Calculated properties

V3N (P6322) was studied in DFT (PBEsol), where its volume of the unit cell (8 atoms) equals 89.26 Å³. Within DFT (r2SCAN), monoclinic Zr2PtSi2 (C2/m, monoclinic) is found to have a volume of the unit cell of 342.2 Å³, a number of atoms in the cell of 20 and a volume per atom of 17.11 Å³. Within DFT (PBE), monoclinic In5AlAs6 (Cm, monoclinic) is found to have a volume of the unit cell (24 atoms) of 683.6 Å³ and a volume per atom of 28.48 Å³. monoclinic HfZrTiSiO8 (P2, monoclinic) was studied in MACE-MPA-0+D3(BJ) (machine-learned potential), where its volume of the unit cell (12 atoms) equals 145.4 Å³. Within DFT (PBE), hexagonal NaPt3B (P6/mmm, hexagonal) is found to have a volume of the unit cell of 151.3 Å³ and a number of formula units Z of 2. Within DFT (r2SCAN), monoclinic TlCr3V2Se8 (C2/m, monoclinic) is found to have a volume of the unit cell of 598.9 Å³ and a number of atoms in the cell of 28. trigonal TlCrTeO6 (P-31c, trigonal) was studied in DFT (r2SCAN), where its volume of the unit cell equals 216.9 Å³, its number of formula units Z equals 2 and its volume per atom equals 12.05 Å³. orthorhombic Ba2Zr2AsP (Imma, orthorhombic) was studied in HSE03, where its volume of the unit cell equals 780.6 Å³ and its number of formula units Z equals 4. rhombohedral TlBiTe2 (R-3m, rhombohedral) was studied in DFT (PBE), where its volume of the unit cell (hexagonal axes) equals 435.5 Å³, its number of formula units Z equals 3 and its volume per atom equals 36.29 Å³. tetragonal Ag2Pt5Cu (I4/mmm, tetragonal) was studied in PET-OMAD-S (machine-learned potential), where its volume of the unit cell equals 238.4 Å³ and its number of formula units Z equals 2. Within PBEsol+D3, tetragonal CsPb2I5 (I4/mcm, tetragonal) is found to have a volume of the unit cell (32 atoms) of 1221 Å³. cubic Mg15BeO16 (F-43m, cubic) was studied in r²SCAN0, where its volume of the unit cell equals 1166 Å³ and its number of formula units Z equals 4. CaPd3Au2 (P6/mmm) was studied in DFT (r2SCAN), where its volume of the unit cell (6 atoms) equals 113.7 Å³ and its volume per atom equals 18.95 Å³. Within HSEsol, tetragonal Sc2OsCu (P4/mmm, tetragonal) is found to have a volume of the unit cell of 66.61 Å³ and a number of atoms in the cell of 4. Zr2Mn (I4/mmm) was studied in DFT (r2SCAN), where its volume of the unit cell (Z = 2) equals 110.3 Å³. monoclinic Sn2Zn2Se3Te (Cm, monoclinic) was studied in r²SCAN+rVV10, where its volume of the unit cell equals 442.9 Å³ and its number of formula units Z equals 2.